First-principles data

crystal & method & ΔE_v (film relative to the substrate) [eV] & ΔE_c (film relative to the substrate) [eV] \\
\hline
BaSrTi2O6(100) (I4mm) [perovskite (110)]/CsCl(110) (Pm-3m) heterostructure & r2SCAN+rVV10 with HSE06 band edges & 1.16 & -2.12 \\